First-principles data

- m-hafnium oxide: DFT (r2SCAN) volume of the unit cell 136.6 Å³, number of formula units Z 4
- CuHg2AlSe4 (Cm): PET-MAD-S 1.6 (machine-learned potential) volume of the unit cell (Z = 2) 407.0 Å³, volume per atom 25.43 Å³
- orthorhombic MoWGeSi3 (Amm2): PET-MAD-S 1.6 (machine-learned potential) volume of the unit cell 164.8 Å³, number of formula units Z 2
- Cd8S7Se (P3m1): Stillinger-Weber (force field) volume of the unit cell 402.8 Å³, number of atoms in the cell 16, volume per atom 25.17 Å³
- orthorhombic GaKH2 (Cmcm): DFT (r2SCAN) volume of the unit cell (Z = 4) 287.7 Å³
- rhombohedral ZnHgSTe (R3m): DFT (LDA) volume of the unit cell (hexagonal axes) 308.9 Å³, number of formula units Z 3, volume per atom 25.74 Å³
- cubic RuV2Ti (F-43m): AM05 volume of the unit cell 216.5 Å³, number of atoms in the cell 16
- AgMgInSe3 (C222): DFT (r2SCAN) volume of the unit cell (Z = 4) 656.9 Å³
- wurtzite GaSb (P63mc): DFT-PBEsol volume of the unit cell 114.1 Å³, number of atoms in the cell 4
- orthorhombic Y5Si4 (Cmce): DFT (r2SCAN) volume of the unit cell 855.7 Å³, number of formula units Z 4, volume per atom 23.77 Å³
- MgMnNi2C (P4/mmm): PET-OMat-S (machine-learned potential) (remark: not the ground state) volume of the unit cell (5 atoms) 56.00 Å³
- cubic hafnium (Im-3m): DFT (r2SCAN) volume of the unit cell 44.08 Å³, number of atoms in the cell 2
- La2OsRhSi4 (Pm): DFT-PBEsol volume of the unit cell (8 atoms) 148.7 Å³
- ZnCdTe2 (P-4m2): DFT-PBE volume of the unit cell 131.0 Å³, number of formula units Z 1, volume per atom 32.76 Å³
- tetragonal InNiZr2 (P4/mmm): optB86b-vdW volume of the unit cell 75.22 Å³, number of atoms in the cell 4, volume per atom 18.81 Å³
- tetragonal Li4HfSc5 (P4/mmm): PET-OMat-S (machine-learned potential) volume of the unit cell (Z = 1) 216.1 Å³
- tetragonal InKSe2 (I-42d): SevenNet-0 (machine-learned potential) volume of the unit cell (16 atoms) 541.5 Å³, volume per atom 33.85 Å³
- monoclinic HgCd7Te8 (Cm): SevenNet-0 (machine-learned potential) volume of the unit cell 1168 Å³, number of formula units Z 2
- orthorhombic CdLiNaSiO4 (Pmm2): DFT-PBEsol volume of the unit cell 87.35 Å³, number of formula units Z 1
- cubic cerium hexaboride (Pm-3m): vdW-DF-cx volume of the unit cell (Z = 1) 69.37 Å³, volume per atom 9.910 Å³
- Cd2PbSiP4 (I-42m): PET-OMat-S (machine-learned potential) volume of the unit cell 394.9 Å³, number of atoms in the cell 16
- orthorhombic Pt2PdPbO6 (Cmmm): GAM volume of the unit cell 264.4 Å³, number of atoms in the cell 20
- orthorhombic Cu2Co5 (Immm): DFT-PBEsol volume of the unit cell (Z = 2) 149.0 Å³
- trigonal In3TlAs4 (P3m1): SevenNet-0 (machine-learned potential) volume of the unit cell (8 atoms) 243.6 Å³, volume per atom 30.45 Å³
- orthorhombic PtK2As2 (Cmcm): DFT-PBE volume of the unit cell 626.2 Å³, number of formula units Z 4
- trigonal lead diselenide (P-3m1): vdW-DF3-opt2 volume of the unit cell (3 atoms) 78.84 Å³
- Pt3Au (P4/mmm): hybrid DFT (HSE06) volume of the unit cell (4 atoms) 62.84 Å³
- tetragonal Al2Co4TiTa (P4/mmm): DFT-PBEsol volume of the unit cell 98.95 Å³, number of formula units Z 1
- tetragonal FePrSi (P4/nmm): DFT-PBE volume of the unit cell 117.4 Å³, number of formula units Z 2
- monoclinic C4H4BrCuO4PS (P21/c): r2SCAN+rVV10 volume of the unit cell 786.6 Å³, number of atoms in the cell 64
- rhombohedral AgRbBr2 (R-3m): DFT-PBEsol volume of the unit cell (hexagonal axes, Z = 3) 356.4 Å³
- HgAs2 (Pna21): DFT-PBEsol volume of the unit cell (12 atoms) 323.8 Å³